First-principles data

[DFT-r2SCAN] intermetallic Zr₂Pd₄Au₃ [C2/m, no. 12]: C46 = -0.9 GPa
[r2SCAN+U] In₂CrF₅ (indium chromium fluoride) [P1̄, no. 2]: C45 = 0.3 GPa, C46 = -1.3 GPa, C56 = 2.7 GPa
[r2SCAN+U] MnCrAsO₆ [P4₂nm, no. 102]: C11 = 314 GPa, C12 = 221 GPa, C13 = 153 GPa, C33 = 513 GPa, C44 = 151 GPa, C66 = 249 GPa
[DFT-r2SCAN] Ag₅TeS₆ [C2/m, no. 12] (remark: elastically unstable): C44 = 5.0 GPa, C55 = 26.0 GPa, C66 = 9.6 GPa, C15 = 0.7 GPa, C25 = 7.6 GPa, C35 = 4.0 GPa
[r2SCAN+rVV10] C₂H₁₄B₂N₂ [P2₁/c, no. 14]: C46 = 0.5 GPa
[DFT-r2SCAN] intermetallic YRhIn [P6̄2m, no. 189]: C11 = 145 GPa, C12 = 93.5 GPa, C13 = 89.5 GPa, C33 = 126 GPa, C44 = 44.8 GPa
[DFT-r2SCAN] intermetallic La₃Ni₂Pt₇ [R3̄m, no. 166]: C11 = 266 GPa, C12 = 129 GPa, C13 = 107 GPa, C33 = 246 GPa, C44 = 51.2 GPa, C14 = 9.5 GPa
[DFT-r2SCAN] intermetallic Ta₅Cr [C2/m, no. 12]: C11 = 281 GPa, C12 = 163 GPa, C13 = 161 GPa, C22 = 272 GPa, C23 = 164 GPa, C33 = 290 GPa
[DFT-r2SCAN] ordered Zr₃In₀.₅Ga₀.₅ [Pm3̄, no. 200]: C11 = 193 GPa, C12 = 56.8 GPa, C44 = 46.5 GPa
[DFT-r2SCAN] YBi(BO₃)₂ [R3̄, no. 148]: C15 = -1.8 GPa
[DFT-r2SCAN] Pd₂₀Sb₇ (palladium antimonide) [R3̄, no. 148]: C15 = 4.0 GPa
[r2SCAN+rVV10] Cs₂Hg₃I₈·H₂O [Cm, no. 8]: C11 = 23.0 GPa, C12 = 9.1 GPa, C13 = 6.6 GPa, C22 = 21.5 GPa, C23 = 7.9 GPa, C33 = 20.5 GPa
[r2SCAN+U] CsMnP₄O₁₂ [P2₁, no. 4]: C44 = 25.3 GPa, C55 = 30.1 GPa, C66 = 24.4 GPa, C15 = 7.0 GPa, C25 = 1.0 GPa, C35 = 10.1 GPa
[DFT-r2SCAN] intermetallic V₁₁Ru [Immm, no. 71]: C11 = 272 GPa, C12 = 152 GPa, C13 = 205 GPa, C22 = 319 GPa, C23 = 150 GPa, C33 = 265 GPa
[DFT-r2SCAN] intermetallic LaYRh₂In₄ [Amm2, no. 38]: C11 = 104 GPa, C12 = 90.4 GPa, C13 = 68.4 GPa, C22 = 128 GPa, C23 = 61.3 GPa, C33 = 135 GPa
[r2SCAN+rVV10] C₄H₆N₇NaO₂ [P2₁/c, no. 14]: C46 = -0.3 GPa
[DFT-r2SCAN] Ba₂PtSi (barium platinum silicide) [P2₁/m, no. 11] (remark: elastically unstable): C46 = 0.8 GPa
[r2SCAN+U] BaNiCr₂O₈ (barium nickel chromium oxide) [R3̄, no. 148]: C11 = 119 GPa, C12 = 30.5 GPa, C13 = 38.1 GPa, C33 = 66.2 GPa, C44 = 41.6 GPa, C14 = 15.2 GPa
[DFT-r2SCAN] intermetallic Ag₁₂Au₃Sn [P4/mmm, no. 123]: C11 = 123 GPa, C12 = 98.3 GPa, C13 = 96.9 GPa, C33 = 125 GPa, C44 = 39.4 GPa, C66 = 36.7 GPa
[r2SCAN+U] Ni₁₅O₂₈ (nickel oxide) [P1, no. 1]: C11 = 146 GPa, C12 = 83.9 GPa, C13 = 57.3 GPa, C22 = 101 GPa, C23 = 45.6 GPa, C33 = 331 GPa
[DFT-r2SCAN] intermetallic VCr₃Al [Cm, no. 8]: C44 = 106 GPa, C55 = 105 GPa, C66 = 108 GPa, C15 = 15.3 GPa, C25 = 0.3 GPa, C35 = -9.9 GPa
[r2SCAN+rVV10] RbCeMnSe3 [Cmcm]: C44 = 1.2 GPa, C55 = 24.2 GPa, C66 = 17.3 GPa
[DFT-r2SCAN] intermetallic ErPt₃ [Pm3̄m, no. 221]: C11 = 280 GPa, C12 = 155 GPa, C44 = 98.8 GPa
[DFT-r2SCAN] intermetallic Fe₂Pd₆Au [C2/m, no. 12]: C46 = -0.3 GPa
[r2SCAN+rVV10] Rb₂AgPS₄ [P1̄, no. 2]: C11 = 46.5 GPa, C12 = 15.6 GPa, C13 = 12.7 GPa, C22 = 42.4 GPa, C23 = 12.9 GPa, C33 = 37.5 GPa
[r2SCAN+rVV10] C9H4OF4 [P1]: C11 = 14.1 GPa, C12 = 11.1 GPa, C13 = 9.1 GPa, C22 = 26.5 GPa, C23 = 12.5 GPa, C33 = 40.9 GPa
[DFT-r2SCAN] La2AgZn6 [Fm-3m]: C11 = 103 GPa, C12 = 50.5 GPa, C44 = 0.0 GPa
[DFT-r2SCAN] intermetallic V₂CrRh [P4/mmm, no. 123]: C11 = 293 GPa, C12 = 92.8 GPa, C13 = 91.7 GPa, C33 = 279 GPa, C44 = 91.2 GPa, C66 = 71.7 GPa
[DFT-r2SCAN] Fe₃Si (triiron silicide) [Pm3̄m, no. 221]: C11 = 219 GPa, C12 = 145 GPa, C44 = 131 GPa
[DFT-r2SCAN] Li₂La₂Ge₃ (lithium lanthanum germanide) [Cmcm, no. 63]: C44 = 35.7 GPa, C55 = 61.9 GPa, C66 = 49.9 GPa
[r2SCAN+rVV10] C₃H₁₆N₆O₂S₃ [C2/c, no. 15]: C11 = 31.5 GPa, C12 = 13.4 GPa, C13 = 14.9 GPa, C22 = 28.1 GPa, C23 = 8.5 GPa, C33 = 31.6 GPa
[r2SCAN+U] YCu₃Ni₄O₁₂ (yttrium copper nickel oxide) [Im3̄, no. 204]: C11 = 339 GPa, C12 = 143 GPa, C44 = 94.5 GPa